r²SCAN run on half-Heusler TiIrSn finished: site-resolved magnetic moment (Ti) = 0.60 μ_B, site-resolved magnetic moment (Sn) = 0.04 μ_B
r²SCAN run on NbZnGa2 (P4/mmm) finished: volume-normalized absorption cross section of a small nanosphere in water (400–700 nm) = 15 μm²/μm³, volume-normalized absorption cross section of a small nanosphere in water (700–1350 nm) = 7.1 μm²/μm³
r²SCAN+rVV10 with HSE06 band edges run on 3R-MoTe2 (R3m), F on Te's site, site 3a at 0 0 0.25 finished: emission linewidth at 300 K for hole capture by the 0 charge state = 0.35 eV
r²SCAN run on Co1 P1 Y1 (P6_3/mmc, no. 194) finished: mean atoms-in-molecules (AIM) basin volume for Y = 14.5 Å^3, mean atoms-in-molecules (AIM) basin volume for Co = 15.6 Å^3, mean atoms-in-molecules (AIM) basin volume for P = 20.4 Å^3
r²SCAN run on As1 Cs1 Si1 Te1 (P6_3mc, no. 186), temperature: 300 finished: phonon thermal conductivity κph in the direction where it is highest, from the Boltzmann equation with r2SCAN at 300 K = 1.84 W m⁻¹ K⁻¹, Tr(κL)/3 of the isotopically pure material at 300 K (BTE, r2SCAN functional) = 0.89 W m⁻¹ K⁻¹, four-phonon scattering rate of heat-carrying phonons normalized to their total rate at 300 K (Boltzmann equation, r2SCAN functional) = 11.0 %, cutoff MFP giving half of the total lattice thermal conductivity at 300 K by the BTE with the r2SCAN meta-GGA = 10.1 nm, lattice thermal conductivity κa at 300 K from r2SCAN BTE calculations = 0.34 W m⁻¹ K⁻¹, b-axis lattice thermal conductivity at 300 K from the Boltzmann transport equation with r2SCAN = 0.34 W m⁻¹ K⁻¹
r²SCAN run on Hf3 O8 Sn1 (P2, no. 3), calculated at 600 K finished: frequency ω at which the normalized cumulative κL reaches 50% = 63 cm^-1, frequency ω at which the normalized cumulative κL reaches 90% = 263 cm^-1
r²SCAN run on YNi3Al9 (R32) finished: electron-phonon resistivity at 300 K = 12.0 μΩ-cm
HSE06 + SOC run on SrZrSe3 (strontium zirconium selenide) (Pnma, no. 62) finished: thermopower S (undoped, T = 600 K) = 51 uV/K, thermopower S (undoped, T = 900 K) = 15 uV/K
r²SCAN run on Ga4 Zr1 (P4/mmm, no. 123) finished: formation energy = -0.38 eV/atom
r²SCAN run on Ca4 Ge1 N4 (P2_1/c, no. 14) finished: phonon free energy Fph(50 K) = 59 meV per atom, phonon free energy Fph(100 K) = 58 meV per atom, phonon free energy Fph(200 K) = 49 meV per atom, phonon free energy Fph(298 K) = 32 meV per atom, phonon free energy Fph(600 K) = -59 meV per atom, phonon free energy Fph(1000 K) = -235 meV per atom
PBEsol run on Co6 Ge1 V1 (P4/mmm, no. 123) finished: magnetization M = 0.57 μB per atom
r²SCAN run on Bi1 Sn4 (R-3m, no. 166) finished: atomic volume = 29.8 Å3/atom